Computed values

As3 Se2 (space group R-3m) was studied in r2SCAN+rVV10, where its shortest As–As bond length equals 2.50 angstrom and its distance between the nearest arsenic and selenium atoms equals 2.64 angstrom.
Ra2BiTaO6 (space group C2/m) was studied in r²SCAN, where its distance between the nearest tantalum and oxygen atoms equals 2.00 angstrom, its distance between the nearest bismuth and oxygen atoms equals 2.35 angstrom and its distance between the nearest radium and oxygen atoms equals 2.93 angstrom.
Cu2 Pd1 Ti1 Zn1 (space group P21/m) was studied in r²SCAN, where its shortest Cu–Cu bond length equals 2.56 angstrom, its distance between the nearest copper and zinc atoms equals 2.57 angstrom, its distance between the nearest titanium and copper atoms equals 2.60 angstrom and its distance between the nearest titanium and palladium atoms equals 2.61 angstrom.
Bi1 P1 Se4 (space group C2/c) was studied in r2SCAN+rVV10, where its distance between the nearest phosphorus and selenium atoms equals 2.20 angstrom and its distance between the nearest bismuth and selenium atoms equals 2.77 angstrom.
Within r²SCAN, Al1 Cu1 Zn4 (space group Fmmm) is found to have a distance between the nearest copper and aluminum atoms of 2.37 angstrom and a distance between the nearest copper and zinc atoms of 2.53 angstrom.
Within r²SCAN, Sc3CoNi2 (space group P4/mmm) is found to have a distance between the nearest scandium and nickel atoms of 2.71 angstrom and a distance between the nearest scandium and cobalt atoms of 2.72 angstrom.
La2NiCu3Ga4 (space group P-4m2) was studied in r²SCAN, where its distance between the nearest copper and gallium atoms equals 2.44 angstrom, its distance between the nearest nickel and gallium atoms equals 2.44 angstrom and its distance between the nearest lanthanum and nickel atoms equals 3.24 angstrom.
Within r²SCAN, B1 In2 Sc6 (space group Fm-3m) is found to have a distance between the nearest scandium and boron atoms of 2.28 angstrom and a distance between the nearest scandium and indium atoms of 3.25 angstrom.